Calculated properties

formula  space group  case  functional  remark  photon energy at which absorption reaches 1 per μm [eV]
TiPo3O8  Ia-3  gap: HSE06, wavelength: 589, thickness: 500  r2SCAN with independent particles and HSE06's gap, where absorption reaches 1 per μm  by direct transitions alone, 0.05 eV above the indirect gap  4.35